DFT results

Mg₂Rh₃In [Cmmm], uniaxial strain ε = -2.25% along [100] | HSE12s | calculated band gap: 0.00 eV